{"formula": "ReMoB2", "sg": "Amm2", "xc": "hybrid DFT (HSE06)", "volume of the unit cell (8 atoms) [Å³]": 80.02, "volume per atom [Å³]": 10.00}
{"formula": "CNI", "sg": "R3m", "xc": "HSE06+D3", "unit-cell volume (hexagonal axes, Z = 3) [Å³]": 256.4}
{"formula": "SnSiC2", "sg": "P-4m2", "xc": "DFT (PBEsol)", "unit-cell volume [Å³]": 51.53, "number of formula units Z": 1}
{"formula": "BeTe", "sg": "P42/mnm", "xc": "hybrid DFT (HSE06)", "conventional cell volume (8 atoms) [Å³]": 187.6}
{"formula": "Th3GeSi4", "sg": "Amm2", "xc": "DFT (r2SCAN)", "conventional cell volume (16 atoms) [Å³]": 354.7}
{"formula": "Ti2NbRu3", "sg": "P4/mmm", "xc": "DFT (r2SCAN)", "volume of the conventional unit cell (6 atoms) [Å³]": 89.03}
{"formula": "Rb3VO8", "sg": "I-42m", "xc": "DFT (LDA)", "unit-cell volume [Å³]": 349.1, "number of atoms in the cell": 24}
{"formula": "Cu3AgCd2I8", "sg": "C2", "xc": "PET-OMat-S (machine-learned potential)", "unit cell volume (28 atoms) [Å³]": 997.3, "volume per atom [Å³]": 35.62}